Calculated properties

When Hf3Ti2Ge3 (P63/mcm, No. 193) is calculated with DFT (r2SCAN), the distance to the convex hull is 0.0 meV atom⁻¹, the cohesive energy is 5.82 eV per atom, the density of states at the Fermi level is 0.43 per eV per atom, the Sommerfeld parameter γ from the bare DOS at EF is 8.08 mJ/(mol K²), the density is 10.02 g/cm³ and the heat of formation with spin-orbit effects included is -0.811 eV per atom.
We ran DFT (r2SCAN) on Ti2CdC (P63/mmc, No. 194) and found that its distance to the convex hull is 14 meV atom⁻¹, its cohesive energy is 5.14 eV per atom, its density of states at the Fermi level is 0.46 per eV per atom, its Sommerfeld parameter γ from the bare DOS at EF is 4.36 mJ/(mol K²) and its density is 6.13 g/cm³.
We ran DFT (r2SCAN) on Pd5Sn7 (I4mm, No. 107) and found that its distance to the convex hull is 47 meV atom⁻¹, its cohesive energy is 3.98 eV per atom, its density of states at the Fermi level is 0.32 per eV per atom, its Sommerfeld parameter γ from the bare DOS at EF is 9.1 mJ/(mol K²), its density is 8.95 g/cm³ and its heat of formation with spin-orbit effects included is -0.367 eV per atom.
When Zr2TaNbGe2 (Immm) is calculated with DFT (r2SCAN), the distance to the convex hull is 0.0 meV atom⁻¹, the cohesive energy is 6.34 eV per atom, the density of states at the Fermi level is 0.43 per eV per atom, the Sommerfeld parameter γ from the bare DOS at EF is 6.06 mJ/(mol K²), the density is 8.94 g/cm³ and the heat of formation with spin-orbit effects included is -0.747 eV per atom.